DFT results

| compound | symmetry | system | functional | remark | result |
|---|---|---|---|---|---|
| Al2 S1 Se2 | Imm2, orthorhombic | temperature: 300 K | r2SCAN+rVV10 | - | third-order anharmonic force in classically sampled thermal configurations as a percent of the harmonic force 17; four-phonon percentage of the total scattering rate of heat-carrying phonons 11; coherence contribution to lattice thermal conductivity in percent 0.00 |
| Mg2 O5 Te1 | C2/c, monoclinic | conduction electrons | r2SCAN+SOC | - | absolute Seebeck coefficient S(T = 900 K) at doping level N = 1e+18 cm⁻³ -542 μV K⁻¹; absolute Seebeck coefficient S(T = 900 K) at doping level N = 1e+19 cm⁻³ -345 μV K⁻¹; absolute Seebeck coefficient S(T = 900 K) at doping level N = 1e+20 cm⁻³ -163 μV K⁻¹ |
| Au1 Ni1 Sr1 Zn1 | R3m, rhombohedral | - | MACE-MPA-0 (machine-learned potential) | without LO-TO splitting | highest optical phonon frequency at Γ 186 cm⁻¹ |
| La4 O12 Zr3 | P-1, triclinic | conduction electrons | r2SCAN+SOC | - | absolute Seebeck coefficient S(T = 300 K) at doping level N = 1e+18 cm⁻³ -623 μV K⁻¹; absolute Seebeck coefficient S(T = 300 K) at doping level N = 1e+19 cm⁻³ -425 μV K⁻¹; absolute Seebeck coefficient S(T = 300 K) at doping level N = 1e+20 cm⁻³ -228 μV K⁻¹; absolute Seebeck coefficient S(T = 300 K) at doping level N = 1e+21 cm⁻³ -62 μV K⁻¹ |
| C18H10Cl2N4O4 | P-1, triclinic | - | r2SCAN+rVV10 | - | formation energy relative to the convex hull 360 meV atom⁻¹; atomization energy per atom 5.26 eV/atom; mass density 1.77 g cm⁻³ |
| As2 Ba1 Ga1 Li1 O5 Sc2 Sr2 | Imma, orthorhombic | - | r²SCAN | - | total magnetic moment per atom 0.00 μB/atom |
| indium vanadate-III | - | - | r²SCAN | - | highest lattice vibrational frequency 1008 cm⁻¹; highest longitudinal-optic mode frequency at the Brillouin zone centre 1008 cm⁻¹; average phonon frequency 394 cm⁻¹; Debye temperature from the mean phonon frequency 757 K; widest phononic band gap 150 cm⁻¹; zero-point energy (ZPE) 73.3 meV atom⁻¹ |
| Ba3Sr3Ca | P63/m | (0001) surface, 3.4 Å film | GGA-PBEsol | - | WF 2.54 eV |
| NbPt2 | Fd-3m | - | r²SCAN | doubtful: two programs disagree under PBEsol | bulk modulus 260 GPa |
| Sb1 Sc1 Te4 Tl2 | P2/m, monoclinic | Hg substituting for Tl (site 1 of 2), site fraction 1/8 | r2SCAN+rVV10 | - | energy of substitution 0.79 eV |
| Cu1 Sc1 Sn2 | Cmcm, orthorhombic | - | r²SCAN | - | lightness (L*) 81; CIELAB a* 1; b* 1; chroma C* 1 |
| potassium tetrafluoroargentate(II) | Cmce, orthorhombic | - | r²SCAN | - | formation energy -2.29 eV/atom |
| Mn2 Pu1 S4 | Cmcm, orthorhombic | - | r²SCAN | - | mean atomic volume 19.4 Å³/atom |
| C14H11N2O11Tb | P-1, triclinic | - | r2SCAN+rVV10 | - | bulk modulus divided by modulus of rigidity 2.04; v_l 4.48 km/s; transverse sound velocity 2.44 km/s; average speed of sound 2.72 km/s; T_Debye 380 K; minimum lattice thermal conductivity κ_min 1.1 W/(m·K) |
| As4 Ca2 Pd1 Rh3 | P-4m2, tetragonal | - | r²SCAN | - | 4p orbital population per As atom (occupied states) 3.7; centre of gravity of the occupied As 4p states with respect to the Fermi energy -4.13 eV |
| N4 Ta2 Y1 | Pnma, orthorhombic | - | r²SCAN | - | bulk modulus 244 GPa |
| a-Al22.6Hf6.8Ti5.3La3O62.4 | - | - | r2SCAN+rVV10 | a learned potential made the glass | ρ 4.932 g cm⁻³; modulus of elasticity 134.750 GPa; average cation coordination 5.262; average bond length d_avg 1.969 Å; formation energy E_f -3.385 eV/atom |
| Pb3 S1 Te2 | Immm, orthorhombic | - | r2SCAN+rVV10 | - | calculated minimum direct energy gap 0.73 eV; calculated energy gap including spin-orbit interaction 0.06 eV |
| La2 Mn1 Pd9 | P4/mmm, tetragonal | - | r²SCAN | - | G-modulus 41 GPa; modulus of elasticity 110 GPa |
| Ag4 F10 Pa1 | I4/m, tetragonal | - | r²SCAN | - | total magnetic moment per atom 0.07 μB/atom |
| Cr1 F8 Li2 Tl1 | Cmmm, orthorhombic | - | r2SCAN+U | - | total magnetic moment per atom 0.25 μB/atom |
| Cd1 Mg1 Se1 Te1 | R3m, rhombohedral | - | r2SCAN+rVV10 | - | pressure coefficient of the band gap dE_g/dP 44.5 meV/GPa; calculated derivative of the band gap with respect to ln V -1.99 eV; calculated direct band gap deformation potential ∂E_g,dir/∂ln V -1.99 eV; K 44.6 GPa |
| NbCo4Au | F-43m | - | r²SCAN | - | total magnetic moment per atom 0.99 μB/atom |
| Ba1 In1 O4 Y1 | P2_1/c, monoclinic | - | r²SCAN | - | elastic tensor component C46 -3.7 GPa |